Q: What does DFT-r2SCAN give for Ti<sub>4</sub>RuRh<sub>3</sub> [P4/mmm]?
A: The real dielectric function ε<sub>1</sub>(633 nm) is 8.4 and the ε″(633 nm) is 17.